compound  space group  method  result
ZnGeP2  Fdd2, #43  SevenNet-l3i5 (machine-learned potential)  volume of the unit cell (Z = 8) 656.8 Å³
AlVO4  P3121, #152  HSE06  unit-cell volume (Z = 3) 301.9 Å³; volume per atom 16.77 Å³